Q: What does DFT (r2SCAN) give for Zr2RhGa8 (P4/mmm, no. 123)?
A: The hull distance is 14 meV atom⁻¹, the cohesive energy is 4.12 eV atom⁻¹, the DOS(E_F) is 0.34 per eV per atom, the band-structure Sommerfeld coefficient γ_band is 8.7 mJ/(mol K²) and the density is 7.52 g/cc.

Q: What does r2SCAN+rVV10 give for Cu2PdBr8 (C2/m, no. 12)?
A: The hull distance is 104 meV atom⁻¹, the cohesive energy is 2.49 eV atom⁻¹, the DOS(E_F) is 0.37 per eV per atom, the band-structure Sommerfeld coefficient γ_band is 9.6 mJ/(mol K²) and the density is 4.59 g/cc.